Calculated properties

* Sr₂LaMoO₆ (C2/m, #12): r2SCAN+U (remark: without LO-TO splitting) maximum zone-center phonon frequency (no LO-TO splitting) 750 cm^-1
* HfTiSb (Pnma): r²SCAN density of states at the Fermi level 0.55 per eV per atom
* NaMn₆(P₃O₁₀)(P₂O₇)₂ (P2₁/m, #11): r2SCAN+U second-order elastic constant C11 139 GPa, second-order elastic constant C12 57.5 GPa, second-order elastic constant C13 82.9 GPa, second-order elastic constant C22 132 GPa, second-order elastic constant C23 60.5 GPa, second-order elastic constant C33 197 GPa
* Pt4ZnCd2Al (Fmm2): r2SCAN+SOC density of electronic states g(E) within roughly 0.4 eV on either side of the Fermi level 0.236 states/eV per atom
* PbCo2(HPO4)(PO4)(OH)·H2O (P21/m): r2SCAN+U energy above the ground-state hull 0.0 meV atom⁻¹, density 4.78 g/cm3, formation energy with SOC -1.761 eV atom⁻¹
* NbCoIrAl (F-43m, #216): r²SCAN mean atomic volume 14 Å3/atom
* a-Te-Si (49 at.% Si, balance Te): r2SCAN+rVV10 (remark: a learned potential made the glass) density 4.08 g/cm3
* Li₂O (Fm-3m, #225), iridium-for-lithium substitution, 1 in 32: r²SCAN (remark: doubtful) maximum atom-resolved spin moment 1.179 Bohr magnetons
* YCoTeO₆ (P-31c, #163), at 600 K: r2SCAN+U cubic anharmonicity of the forces at classical thermal amplitudes as a percentage of the harmonic term 18, 4ph percentage of the scattering rate of heat-carrying modes 5, percentage contribution of tunneling to thermal conductivity 6
* LiBa₂ReN₄ (P2₁/m, #11): r²SCAN root-mean-square displacement of rhenium atoms along a at 298 K 0.072 Å, square root of the b-axis mean-square displacement of Re at 298 K 0.065 Å, rms vibrational amplitude of rhenium in the c direction at 298 K 0.079 Å, root-mean-square displacement of nitrogen atoms along a at 298 K 0.102 Å, square root of the b-axis mean-square displacement of N at 298 K 0.102 Å, rms vibrational amplitude of nitrogen in the c direction at 298 K 0.104 Å
* Y₂RuIrAl (Imm2, #44): r²SCAN reflectance (λ = 450 nm) 47 %, reflectance (λ = 550 nm) 46 %, reflectance (λ = 633 nm) 51 %, reflectance (λ = 650 nm) 52 %
* Nb4V2Zn3C3 (C2/c): r²SCAN N_4d(E_F) of Nb in states/(eV·Nb atom) 0.58, N_3d(E_F) of V in states/(eV·V atom) 0.87, N_3d(E_F) of Zn in states/(eV·Zn atom) 0.012, N_2p(E_F) of C in states/(eV·C atom) 0.027
* t-ZrO₂ (001) on top of 4H SiC (11-20): r2SCAN+rVV10 work of separation W_sep 3.77 J m-2, shortest distance across the interface 1.67 Å, interface dipole Δ -0.26 eV
* MgB₉N (01-12) surface (R-3m, #166), terminated by Mg (out of MgN), with N (out of MgN) and B beneath: r²SCAN theoretical surface band gap 0.00 eV
* tetragonal InGaP₂ (001) [zincblende (100)] on top of cubic PtP₂ (100): r2SCAN+rVV10 shortest distance across the interface 2.22 Å
* n = 2 Ruddlesden–Popper Ba₃Hf₂S₇, +3.6% shear strain between [110] and [001]: MS1 average electron effective mass 0.27 m_0
* Be4CdTe5 (I-4m2), -1.6% uniaxial strain along [001]: PET-OMat-S (machine-learned potential) lowest ω_opt(Γ) (< 0 if imaginary) 42.08 cm^-1
* Cu₂TiSe₃ (C2/m, #12), copper antisite on the titanium site: r2SCAN with HSE06 band edges (remark: further charges may be stable) no. of unpaired e⁻ (charge -1) 0.00, no. of unpaired e⁻ (charge -2) 1
* Tm₃InO (Pm-3m, #221): r2SCAN+rVV10 mean atomic volume 20 Å3/atom
* Mg₃Ni₇As₄ (C2/m, #12): r²SCAN plasma frequency 2.95 eV, RMS Fermi velocity 2.89 ×10⁵ m/s, resistivity–mean free path product (ρλ) 18.2 ×10⁻¹⁶ Ω m², smallest principal plasma frequency 2.32 eV, largest intraband plasma frequency 3.44 eV, product of bulk resistivity and mean free path (ρ_0λ) along the optimal axis 13.0 ×10⁻¹⁶ Ω m²
* U2O3 (P-3m1): r2SCAN+U net spin moment 0.0 μB/atom
* ZrTiS₆ (Pm, #6), at 300 K: r2SCAN+rVV10 κ_lat (a axis) 6.9 W/mK, κ_lat (b axis) 12 W/mK, κ_L along c 1.5 W/mK
* Mg₂Ti₃O₈ (C2/m, #12): r²SCAN bulk elastic modulus 157 GPa
* Ni₃Ga₂Al₂ (R-3m, #166): r²SCAN shear modulus 65.1 GPa, Young's modulus 170 GPa, ν 0.31, density 6.76 g/cm3, B 148 GPa, A_U 0.76
* BaMgAsF (P4/nmm), Cr on Mg's site: r2SCAN with HSE06 band edges (+2/+1) CTL above the VBM 0.30 eV, (+2/+1) CTL below the CBM 1.90 eV, (+1/0) CTL above the VBM 0.80 eV, (+1/0) CTL below the CBM 1.40 eV, (0/−1) CTL above the VBM 1.31 eV, (0/−1) CTL below the CBM 0.89 eV
* La₂NiRh₃Sn₄ (P-4m2, #115): r²SCAN N_5d(E_F) of La in states/(eV·La atom) 0.78, N_4f(E_F) of La in states/(eV·La atom) 0.088, N_3d(E_F) of Ni in states/(eV·Ni atom) 0.84, N_4d(E_F) of Rh in states/(eV·Rh atom) 0.63, N_5s(E_F) of Sn in states/(eV·Sn atom) 0.046, N_5p(E_F) of Sn in states/(eV·Sn atom) 0.46
* La₂RhPd₄Sb₃ (P-4m2, #115): r²SCAN bare conduction-electron plasma energy E_p 3.36 eV, smallest principal value of unscreened ħω_p 1.95 eV, energy of the lowest plasmon mode 12.88 eV, Q_LSP (−ε′/ε″) at 633 nm 0.09, solar absorptance of an opaque sample 46 %, visible light transmittance of a 10 nm film 36 %
* Ag₂CdO₄ (I4₁/a, #88), europium-for-cadmium substitution, in equilibrium with the phases into which the crystal would decompose: r2SCAN with HSE06 band edges (remark: further charges may be stable) E_f(q = +1, E_F = E_VBM) -1.94 eV
* MoIr2Zn (P4/mmm): r²SCAN DOS at the Fermi level (SOC included) 0.50 per eV per atom
* Cs3NaMo2O8 (P-3m1), (0001) surface, ending in half a plane of Na over Cs, from the bulk band edges: r²SCAN surface electron affinity 0.3 eV
* Ca₃AlSb₃ (Cmce, #64): r2SCAN+rVV10 energy above the ground-state hull 26 meV atom⁻¹, cohesion energy 3.68 eV atom⁻¹, density 4.03 g/cm3, formation energy with SOC -0.993 eV atom⁻¹ [measured: Ca3AlSb3 (Pnma): density = 4.14 g/cm³ (theoretical density from unit cell)]
* Sr3Ga2(SeO3)6 (R-3c): r²SCAN bandgap pressure coefficient α_P -22.6 meV/GPa, theoretical V(dE_g/dV) 1.22 eV, theoretical volume deformation potential of the minimum direct band gap 0.69 eV, B 54.0 GPa